First-principles data

With r2SCAN+rVV10, we obtain for TiZrGe2Te2 (#99) a distance to the convex hull of 9 meV/atom, an atomization energy per atom of 4.78 eV/atom, a density of states at the Fermi energy of 0.22 per eV per atom, an unenhanced Sommerfeld coefficient γ of 3.12 mJ/(mol K²), a crystal density of 6.83 g cm⁻³ and a heat of formation with spin-orbit effects included of -0.770 eV/atom.
With r²SCAN, we obtain for GaMn2TiC2 (#194) a distance to the convex hull of 0.0 meV/atom, an atomization energy per atom of 5.31 eV/atom, a density of states at the Fermi energy of 0.40 per eV per atom, an unenhanced Sommerfeld coefficient γ of 5.64 mJ/(mol K²) and a crystal density of 6.34 g cm⁻³.
With r²SCAN, we obtain for Zn6AgCo (#123) a distance to the convex hull of 60 meV/atom, an atomization energy per atom of 2.06 eV/atom, a density of states at the Fermi energy of 0.20 per eV per atom, an unenhanced Sommerfeld coefficient γ of 3.76 mJ/(mol K²) and a crystal density of 8.43 g cm⁻³.
Calculations on Al4Cu3Fe (#123) with r²SCAN yield a distance to the convex hull of 27 meV/atom, an atomization energy per atom of 4.06 eV/atom, a density of states at the Fermi energy of 0.20 per eV per atom, an unenhanced Sommerfeld coefficient γ of 3.76 mJ/(mol K²) and a crystal density of 5.84 g cm⁻³.
With r²SCAN, we obtain for FeNi6Zn5 (Cmmm) a distance to the convex hull of 20 meV/atom, an atomization energy per atom of 3.54 eV/atom, a density of states at the Fermi energy of 0.35 per eV per atom, an unenhanced Sommerfeld coefficient γ of 10.0 mJ/(mol K²) and a crystal density of 8.81 g cm⁻³.
Calculations on ZnMnLa4 (#12) with r²SCAN yield a distance to the convex hull of 69 meV/atom, an atomization energy per atom of 3.46 eV/atom, a density of states at the Fermi energy of 1.02 per eV per atom, an unenhanced Sommerfeld coefficient γ of 14.40 mJ/(mol K²) and a crystal density of 6.18 g cm⁻³.
With r2SCAN+U, we obtain for ScCoSr2O6 (#12) a distance to the convex hull of 46 meV/atom, a density of states at the Fermi energy of 0.28 per eV per atom, an unenhanced Sommerfeld coefficient γ of 6.7 mJ/(mol K²) and a crystal density of 5.23 g cm⁻³.
Calculations on Al2RuCo (#123) with r²SCAN yield a distance to the convex hull of 27 meV/atom, an atomization energy per atom of 5.17 eV/atom, a density of states at the Fermi energy of 0.48 per eV per atom, an unenhanced Sommerfeld coefficient γ of 4.52 mJ/(mol K²) and a crystal density of 7.15 g cm⁻³.
With r²SCAN, we obtain for V4GaC2As (P-6m2) a distance to the convex hull of 32 meV/atom, an atomization energy per atom of 5.54 eV/atom, a density of states at the Fermi energy of 0.52 per eV per atom, an unenhanced Sommerfeld coefficient γ of 9.76 mJ/(mol K²) and a crystal density of 6.55 g cm⁻³.
Calculations on ordered Hf1.5Ti0.5Zn (#123) with r²SCAN yield a distance to the convex hull of 47 meV/atom, an atomization energy per atom of 4.60 eV/atom, a density of states at the Fermi energy of 0.65 per eV per atom, an unenhanced Sommerfeld coefficient γ of 4.59 mJ/(mol K²), a crystal density of 10.64 g cm⁻³ and a heat of formation with spin-orbit effects included of -0.155 eV/atom.
With r²SCAN, we obtain for TiNbMoZn (P4mm) a distance to the convex hull of 37 meV/atom, an atomization energy per atom of 4.71 eV/atom, a density of states at the Fermi energy of 0.86 per eV per atom, an unenhanced Sommerfeld coefficient γ of 8.16 mJ/(mol K²) and a crystal density of 7.83 g cm⁻³.
With r²SCAN, we obtain for Ni9Sc2Ba (#166) a distance to the convex hull of 101 meV/atom, an atomization energy per atom of 4.51 eV/atom, a density of states at the Fermi energy of 0.85 per eV per atom, an unenhanced Sommerfeld coefficient γ of 23.9 mJ/(mol K²) and a crystal density of 7.51 g cm⁻³.
Calculations on ordered Sc2Ga2.5Al0.5 (#83) with r²SCAN yield a distance to the convex hull of 2 meV/atom, an atomization energy per atom of 4.05 eV/atom, a density of states at the Fermi energy of 0.48 per eV per atom, an unenhanced Sommerfeld coefficient γ of 5.70 mJ/(mol K²) and a crystal density of 4.98 g cm⁻³.
With r²SCAN, we obtain for GaZr6Te (#139) a distance to the convex hull of 117 meV/atom, an atomization energy per atom of 5.28 eV/atom, a density of states at the Fermi energy of 1.05 per eV per atom, an unenhanced Sommerfeld coefficient γ of 19.76 mJ/(mol K²), a crystal density of 7.14 g cm⁻³ and a heat of formation with spin-orbit effects included of -0.369 eV/atom.
Calculations on InNiBa (#11) with r2SCAN+rVV10 yield a distance to the convex hull of 94 meV/atom, an atomization energy per atom of 3.56 eV/atom, a density of states at the Fermi energy of 0.64 per eV per atom, an unenhanced Sommerfeld coefficient γ of 4.53 mJ/(mol K²) and a crystal density of 6.10 g cm⁻³.
Calculations on Sr2ScAu4Ga3 (P-4m2) with r²SCAN yield a distance to the convex hull of 93 meV/atom, an atomization energy per atom of 3.65 eV/atom, a density of states at the Fermi energy of 0.45 per eV per atom, an unenhanced Sommerfeld coefficient γ of 10.6 mJ/(mol K²), a crystal density of 9.14 g cm⁻³ and a heat of formation with spin-orbit effects included of -0.692 eV/atom.
Calculations on Pa2ClF8 (#12) with r²SCAN yield a distance to the convex hull of 99 meV/atom, an atomization energy per atom of 5.73 eV/atom, a density of states at the Fermi energy of 0.46 per eV per atom, an unenhanced Sommerfeld coefficient γ of 11.9 mJ/(mol K²), a crystal density of 4.82 g cm⁻³ and a heat of formation with spin-orbit effects included of -3.826 eV/atom.
Calculations on ZrCo5P2 (Immm) with r²SCAN yield a distance to the convex hull of 146 meV/atom, an atomization energy per atom of 5.03 eV/atom, a density of states at the Fermi energy of 0.51 per eV per atom, an unenhanced Sommerfeld coefficient γ of 9.60 mJ/(mol K²) and a crystal density of 7.92 g cm⁻³.
With r²SCAN, we obtain for GaAu6Cu2 (#136) a distance to the convex hull of 13 meV/atom, an atomization energy per atom of 3.53 eV/atom, a density of states at the Fermi energy of 0.30 per eV per atom, an unenhanced Sommerfeld coefficient γ of 6.30 mJ/(mol K²), a crystal density of 15.95 g cm⁻³ and a heat of formation with spin-orbit effects included of -0.077 eV/atom.
Calculations on Pt8Pd2Sb (#12) with r²SCAN yield a distance to the convex hull of 57 meV/atom, an atomization energy per atom of 5.19 eV/atom, a density of states at the Fermi energy of 1.18 per eV per atom, an unenhanced Sommerfeld coefficient γ of 30.6 mJ/(mol K²), a crystal density of 18.3 g cm⁻³ and a heat of formation with spin-orbit effects included of -0.067 eV/atom.
Calculations on Ba3PaZr2O9 (P-3m1) with r²SCAN yield a distance to the convex hull of 23 meV/atom, an atomization energy per atom of 6.84 eV/atom, a density of states at the Fermi energy of 0.18 per eV per atom, an unenhanced Sommerfeld coefficient γ of 6.5 mJ/(mol K²), a crystal density of 6.76 g cm⁻³ and a heat of formation with spin-orbit effects included of -3.545 eV/atom.
With r2SCAN+rVV10, we obtain for Sr8As5S (#82) a distance to the convex hull of 22 meV/atom, an atomization energy per atom of 3.93 eV/atom, a density of states at the Fermi energy of 0.56 per eV per atom, an unenhanced Sommerfeld coefficient γ of 18.5 mJ/(mol K²) and a crystal density of 4.49 g cm⁻³.
With r²SCAN, we obtain for Co6Fe5Ge (#71) a distance to the convex hull of 5 meV/atom, an atomization energy per atom of 4.84 eV/atom, a density of states at the Fermi energy of 0.26 per eV per atom, an unenhanced Sommerfeld coefficient γ of 7.4 mJ/(mol K²) and a crystal density of 8.46 g cm⁻³.
With r²SCAN, we obtain for CuCo3La4 (#25) a distance to the convex hull of 82 meV/atom, an atomization energy per atom of 4.24 eV/atom, a density of states at the Fermi energy of 0.86 per eV per atom, an unenhanced Sommerfeld coefficient γ of 16.24 mJ/(mol K²) and a crystal density of 7.20 g cm⁻³.